Ni8RhPt2 (C2/m) by DFT (r2SCAN) -> cell volume V (22 atoms) 261.1 Å³
V3GeSi5 (I4mm) by SevenNet-l3i5 (machine-learned potential) -> conventional cell volume (Z = 2) 237.7 Å³, volume per atom 13.21 Å³
Ti2Nb2Cu3 (P3m1) by DFT (r2SCAN) -> unit cell volume (Z = 1) 103.2 Å³
Ru2Co2Ni5 (C2/m) by MACE-MPA-0 (machine-learned potential) -> unit-cell volume 210.8 Å³, number of formula units Z 2, volume per atom 11.71 Å³
Eu2NiCuAs2 (Imm2) by DFT (r2SCAN) -> volume of the unit cell 244.8 Å³, number of formula units Z 2, volume per atom 20.40 Å³
LaCrF6 (R-3m) by r²SCAN+U -> unit cell volume (hexagonal axes, Z = 3) 292.1 Å³, volume per atom 12.17 Å³
YScIn2N4 (Cm) by MACE-MPA-0 (machine-learned potential) -> volume of the unit cell (16 atoms) 209.0 Å³, volume per atom 13.06 Å³
ZrSn2S2Se4 (P3m1) by rVV10 -> volume of the conventional unit cell (9 atoms) 231.2 Å³, volume per atom 25.68 Å³
rock-salt lead selenide by DFT (PBE) -> volume of the conventional unit cell 240.5 Å³, number of formula units Z 4
arsenic triselenide (C2/m) by MACE-MPA-0+D3(BJ) (machine-learned potential) -> volume of the conventional unit cell (Z = 4) 485.5 Å³
TiMo (Cmmm) by DFT (PBE) -> unit cell volume 63.78 Å³, number of formula units Z 2
Mn3VSe8 (P-3m1) by rVV10 -> unit-cell volume (12 atoms) 254.4 Å³
hexagonal magnesium diboride by DFT (r2SCAN) -> unit-cell volume 28.71 Å³, number of atoms in the cell 3
HfZrTiS6 (P3m1) by PBE+D3(BJ) -> cell volume (9 atoms) 184.4 Å³, volume per atom 20.48 Å³
Ta5Hf2 (I4/mmm) by PET-OMAD-S (machine-learned potential) -> conventional cell volume (14 atoms) 262.6 Å³
La2PtSi (Amm2) by DFT (r2SCAN) -> unit-cell volume 207.5 Å³, number of atoms in the cell 8, volume per atom 25.94 Å³
Ti3Sb (Pm-3n) by SevenNet-l3i5 (machine-learned potential) -> cell volume 142.2 Å³, number of formula units Z 2
Ta2Mo2C3 (C2/m) by DFT (r2SCAN) -> cell volume V 166.9 Å³, number of formula units Z 2, volume per atom 11.92 Å³
SmCr2B6 (Immm) by DFT (r2SCAN) -> cell volume 168.7 Å³, number of formula units Z 2, volume per atom 9.370 Å³
Ti2TaNbO8 (Immm) by DFT (PBE) -> volume of the unit cell 273.9 Å³, number of atoms in the cell 24
quadruple perovskite SrCu3Sn4O12 by hybrid DFT (HSE06) -> volume of the unit cell 454.0 Å³, number of formula units Z 2
Pt3Ge (I4/mcm) by DFT (r2SCAN) -> unit cell volume (Z = 4) 244.4 Å³, volume per atom 15.27 Å³
CoIr2Si6 (I4/mmm) by PET-OMat-S (machine-learned potential) -> cell volume (18 atoms) 264.6 Å³
Pb3SnSeTe3 (P4/mmm) by PET-OMAD-S (machine-learned potential) -> cell volume V 253.3 Å³, number of atoms in the cell 8
CsRb3H4Se4 (P1) by DFT (PBEsol) -> unit cell volume 351.3 Å³, number of formula units Z 1
MgO2 (Pnnm) by r²SCAN+rVV10 -> conventional cell volume (Z = 2) 57.00 Å³, volume per atom 9.500 Å³
VMoS5 (I4mm) by DFT (PBE) -> cell volume V (Z = 2) 428.2 Å³
LaReIn5 (P4/mmm) by DFT (r2SCAN) -> unit-cell volume (7 atoms) 173.4 Å³, volume per atom 24.77 Å³
SrMgAg2In2 (P-3m1) by DFT (PBEsol) -> volume of the conventional unit cell (Z = 1) 144.4 Å³
mercuric sulfate (F-43m) by PET-MAD-S 1.6+D3(BJ) (machine-learned potential) -> volume of the conventional unit cell (24 atoms) 590.4 Å³
Al3P2N (P3m1) by DFT (PBE) -> volume of the conventional unit cell 104.4 Å³, number of formula units Z 1, volume per atom 17.40 Å³
Nb6PbSn (Pm-3) by DFT (PBE) -> unit-cell volume 152.4 Å³, number of formula units Z 1